Crystal  Space group  Method  Result
C18H10Cl2O2Se2  P-1  HSE06+D3  cell volume (Z = 1) 401.5 Å³
Y3AsSe2  C2/m  DFT (PBEsol)  volume of the conventional unit cell 279.7 Å³; number of formula units Z 2; volume per atom 23.31 Å³
Mn4RhCo3  I4/mmm  PET-OMat-S (machine-learned potential)  unit-cell volume (Z = 2) 195.2 Å³
C6H16Cu2N2O12  P-1  rev-vdW-DF2  unit cell volume (Z = 1) 352.1 Å³